Calculated properties

At the PET-OMat-S (machine-learned potential) level, tetragonal NbPdGe in P4/nmm shows a cell volume of 102.7 Å³ and a number of atoms in the cell of 6. According to r²SCAN, triclinic Ra2BaUO6 in P-1 has a cell volume of 422.4 Å³, a number of atoms in the cell of 20 and a volume per atom of 21.12 Å³. According to r²SCAN, monoclinic NaSnBrF2 in P21/m has a cell volume (10 atoms) of 207.0 Å³ and a volume per atom of 20.70 Å³. At the GGA-PBEsol level, NbCu2 in Immm shows a cell volume of 80.93 Å³ and a number of atoms in the cell of 6. According to GGA-PBEsol, Pb4SSe3 in P-6m2 has a cell volume (8 atoms) of 272.4 Å³. According to r²SCAN+rVV10, rhombohedral K3CuS2 in R-3c has a cell volume (hexagonal axes, 36 atoms) of 1072 Å³ and a volume per atom of 29.79 Å³. According to GGA-PBEsol, Sr4RhNbO8 in C2/m has a cell volume (Z = 2) of 389.5 Å³. According to r²SCAN, ScHf in P-6m2 has a cell volume (2 atoms) of 46.28 Å³. At the mBEEF level, ScCuIn in P63/mmc shows a cell volume (6 atoms) of 112.5 Å³. According to GGA-PBEsol, trigonal Ag2GaAlO4 in P-3m1 has a cell volume of 91.69 Å³, a number of formula units Z of 1 and a volume per atom of 11.46 Å³. According to r²SCAN+rVV10, monoclinic Na2ZrO3 in C2/m has a cell volume (24 atoms) of 294.2 Å³. At the r²SCAN level, monoclinic CdZnS2 in Cm shows a cell volume (16 atoms) of 356.3 Å³. At the r²SCAN level, rhombohedral Sc2WB6 in R-3m shows a cell volume (hexagonal axes) of 249.8 Å³, a number of atoms in the cell of 27 and a volume per atom of 9.250 Å³. At the r²SCAN level, trigonal CoCuSb2 in P-3m1 shows a cell volume of 71.36 Å³, a number of formula units Z of 1 and a volume per atom of 17.84 Å³. According to r²SCAN, Fe2SnGe in Immm has a cell volume of 106.5 Å³ and a number of atoms in the cell of 8. According to GGA-PBEsol, trigonal ZnSiN2 in P3m1 has a cell volume (4 atoms) of 41.69 Å³. At the rev-vdW-DF2 level, hexagonal MoTaSe4 in P-6m2 shows a cell volume of 127.7 Å³, a number of formula units Z of 1 and a volume per atom of 21.29 Å³. According to r²SCAN+rVV10, monoclinic BaZr2Se4 in P21/m has a cell volume (Z = 2) of 392.0 Å³. At the WC level, trigonal SnSi3 in P3m1 shows a cell volume (8 atoms) of 186.7 Å³ and a volume per atom of 23.34 Å³. At the MACE-MPA-0 (machine-learned potential) level, monoclinic Pd2TeSe3 in P21 shows a cell volume (12 atoms) of 259.3 Å³ and a volume per atom of 21.61 Å³. At the r²SCAN level, tetragonal Ru8Ga in I4/mmm shows a cell volume (Z = 2) of 247.2 Å³. According to r²SCAN, Mn2Al2B in Cmcm has a cell volume of 237.8 Å³ and a number of formula units Z of 4. According to GGA-PBE, rhombohedral V8AlSn in R-3m has a cell volume (hexagonal axes, Z = 3) of 432.3 Å³. According to PET-OMat-S (machine-learned potential), MoGeSi in Cmmm has a cell volume of 173.3 Å³ and a number of atoms in the cell of 12. According to r²SCAN+rVV10, orthorhombic RbAgHgS2 in Cmme has a cell volume of 525.6 Å³, a number of formula units Z of 4 and a volume per atom of 26.28 Å³. At the r²SCAN+rVV10 level, tetragonal Ag2As in P4/nmm shows a cell volume of 110.4 Å³ and a number of formula units Z of 2. According to r²SCAN, CdGaSbTe in R3m has a cell volume (hexagonal axes) of 382.2 Å³ and a number of atoms in the cell of 12. At the PET-OMat-S (machine-learned potential) level, tetragonal AlTaO4 in P-4m2 shows a cell volume of 60.81 Å³, a number of formula units Z of 1 and a volume per atom of 10.13 Å³. According to PET-OMat-S (machine-learned potential), hexagonal YTeH in P63/mmc has a cell volume of 119.2 Å³, a number of atoms in the cell of 6 and a volume per atom of 19.86 Å³. At the r²SCAN level, ScOBr in Pmmn shows a cell volume of 125.8 Å³ and a number of formula units Z of 2. According to r²SCAN, cubic LaPd2Tl in Fm-3m has a cell volume of 347.5 Å³ and a number of atoms in the cell of 16. According to GGA-PBEsol, orthorhombic HfZr2Pd in Cmcm has a cell volume (Z = 4) of 322.6 Å³.